DFT results

Compound	Space group	Method	Remark	Result
F₂FeO₂Sb	C2/c	r²SCAN+U	-	gap slope with pressure 16.3 meV/GPa; calculated gap slope with log volume -1.06 eV; calculated least direct gap slope with log volume -1.29 eV; log moment slope with log volume 0.00; hydrostatic bulk modulus 64.9 GPa
BaFS₂Sb	P-1	r²SCAN+rVV10	-	gap slope with pressure -122 meV/GPa; calculated gap slope with log volume 3.43 eV; calculated least direct gap slope with log volume 2.64 eV; hydrostatic bulk modulus 28.1 GPa
Al₂Ir₃Ti₃	R3m	r2SCAN meta-GGA	-	gap slope with pressure -5.2 meV/GPa; calculated gap slope with log volume 1.08 eV; calculated least direct gap slope with log volume 0.20 eV; log moment slope with log volume 0.46; hydrostatic bulk modulus 207 GPa
SmBi2O4I	P4/mmm	r2SCAN meta-GGA	4f levels left out	gap slope with pressure 99.0 meV/GPa; calculated gap slope with log volume -6.33 eV; calculated least direct gap slope with log volume -6.98 eV; hydrostatic bulk modulus 63.9 GPa
KMgCl3	Pm-3m	r2SCAN meta-GGA	-	gap slope with pressure 143 meV/GPa; calculated gap slope with log volume -5.14 eV; calculated least direct gap slope with log volume -5.53 eV; hydrostatic bulk modulus 35.9 GPa
BaSe₂	C2/c	r²SCAN+rVV10	-	gap slope with pressure -28.3 meV/GPa; calculated gap slope with log volume 0.97 eV; calculated least direct gap slope with log volume 0.99 eV; hydrostatic bulk modulus 34.3 GPa
AlInO₃	R-3	r2SCAN meta-GGA	-	gap slope with pressure 38.3 meV/GPa; calculated gap slope with log volume -8.01 eV; calculated least direct gap slope with log volume -8.06 eV; hydrostatic bulk modulus 209 GPa
NbP2S8	P-4n2	r2SCAN meta-GGA	-	gap slope with pressure -148 meV/GPa; calculated gap slope with log volume 1.67 eV; calculated least direct gap slope with log volume 1.70 eV; hydrostatic bulk modulus 11.3 GPa